hexagonal Ba₅Al₅Si (#187) by r²SCAN → Im ε_inter at ħω = 0.5 eV 20, Im ε_inter at ħω = 0.75 eV 18, Im ε_inter at ħω = 1 eV 29, Im ε_inter at ħω = 1.25 eV 26, Im ε_inter at ħω = 1.5 eV 18, Im ε_inter at ħω = 2 eV 20
tetragonal AgAu₄Zn₁₅ (#123) by r²SCAN → Im ε_inter at ħω = 0.5 eV 62, Im ε_inter at ħω = 0.75 eV 44, Im ε_inter at ħω = 1 eV 46, Im ε_inter at ħω = 1.25 eV 36, Im ε_inter at ħω = 1.5 eV 28, Im ε_inter at ħω = 2 eV 14
tetragonal CrZnAl₂ (#123) by r²SCAN → Im ε_inter at ħω = 0.5 eV 33, Im ε_inter at ħω = 0.75 eV 19, Im ε_inter at ħω = 1 eV 16, Im ε_inter at ħω = 1.25 eV 19, Im ε_inter at ħω = 1.5 eV 24, Im ε_inter at ħω = 2 eV 19
hexagonal BaMg₂Pd₃ (#191) by r²SCAN → Im ε_inter at ħω = 0.5 eV 48, Im ε_inter at ħω = 0.75 eV 27, Im ε_inter at ħω = 1 eV 16, Im ε_inter at ħω = 1.25 eV 20, Im ε_inter at ħω = 1.5 eV 22, Im ε_inter at ħω = 2 eV 14
Sc5Ni3 (P63/mcm) by r²SCAN → Im ε_inter at ħω = 3 eV 15, Im ε_inter at ħω = 5 eV 5.9
tetragonal ScNiGaN (#129) by r²SCAN → Im ε_inter at ħω = 0.5 eV 22, Im ε_inter at ħω = 0.75 eV 14, Im ε_inter at ħω = 1 eV 10, Im ε_inter at ħω = 1.25 eV 11, Im ε_inter at ħω = 1.5 eV 9.9, Im ε_inter at ħω = 2 eV 16
rhombohedral BiNbSe₂ (#166) by r²SCAN → Im ε_inter at ħω = 3 eV 6.7, Im ε_inter at ħω = 5 eV 6.7
tetragonal NbCuAl (#107) by r²SCAN → Im ε_inter at ħω = 3 eV 23, Im ε_inter at ħω = 5 eV 11
tetragonal Ta₂Ru₅SiB₂ (#127) by r²SCAN → Im ε_inter at ħω = 0.5 eV 35, Im ε_inter at ħω = 0.75 eV 10, Im ε_inter at ħω = 1 eV 6.1, Im ε_inter at ħω = 1.25 eV 10, Im ε_inter at ħω = 1.5 eV 18, Im ε_inter at ħω = 2 eV 24
WAs2 (C2/m) by r²SCAN → Im ε_inter at ħω = 0.5 eV 41, Im ε_inter at ħω = 0.75 eV 22, Im ε_inter at ħω = 1 eV 21, Im ε_inter at ħω = 1.25 eV 16, Im ε_inter at ħω = 1.5 eV 11, Im ε_inter at ħω = 2 eV 16
monoclinic LaC (#12) by r²SCAN+rVV10 → Im ε_inter at ħω = 3 eV 3.8, Im ε_inter at ħω = 5 eV 5.6
tetragonal Rh₂ZrGa (#139) by r²SCAN → Im ε_inter at ħω = 0.5 eV 23, Im ε_inter at ħω = 0.75 eV 13, Im ε_inter at ħω = 1 eV 13, Im ε_inter at ħω = 1.25 eV 14, Im ε_inter at ħω = 1.5 eV 15, Im ε_inter at ħω = 2 eV 19